According to r2SCAN, Sr₂AgBiO₆ (space group P2₁/c) has a conduction-band density-of-states effective mass of 6.4 m_0, a Nc at 300 K of 4.1e+20 cm⁻³, an energy difference between the first and second conduction bands of 0.00 eV, an effective hole mass of 4.9 m_0, a DOS effective mass m*_DOS (holes) of 7.5 m_0 and a NV (300 K) of 5.2e+20 cm⁻³.
According to r2SCAN+rVV10, PaHTe2 (space group R3m) has a conduction-band density-of-states effective mass of 8.5 m_0, a Nc at 300 K of 6.3e+20 cm⁻³, an energy difference between the first and second conduction bands of 0.19 eV, an effective hole mass of 0.98 m_0, a DOS effective mass m*_DOS (holes) of 3.4 m_0 and a NV (300 K) of 1.6e+20 cm⁻³.
At the r2SCAN+rVV10 level, Rb₂MgI₂Cl₂ (space group I4/mmm) shows a conduction-band density-of-states effective mass of 0.44 m_0, a Nc at 300 K of 7.2e+18 cm⁻³, an energy difference between the first and second conduction bands of 1.26 eV, an effective hole mass of 2.2 m_0, a DOS effective mass m*_DOS (holes) of 3.3 m_0 and a NV (300 K) of 1.5e+20 cm⁻³.
According to r2SCAN+rVV10, Cs₂NaTlBr₆ (space group Fm3̄m) has a conduction-band density-of-states effective mass of 0.31 m_0, a Nc at 300 K of 4.3e+18 cm⁻³, an energy difference between the first and second conduction bands of 4.25 eV, an effective hole mass of 1.9 m_0, a DOS effective mass m*_DOS (holes) of 7.0 m_0 and a NV (300 K) of 4.7e+20 cm⁻³.